We ran HSEsol on tetragonal BeGeAs₂ [I4̄2d] and found that its electronic permittivity is 10.56, its lowest optical vibration at Γ is 105 cm⁻¹ and its highest vibration at Γ, with the longitudinal shift is 569 cm⁻¹.
When hexagonal zinc indium oxide Zn₄In₂O₇ [P6₃/mmc] is calculated with HSE06, the electronic permittivity is 3.88, the refractive index is 1.97, the birefringence is 0.022, the reflectance below the gap is 0.107 and the electronic polarisability is 19.2 Å³ per formula unit.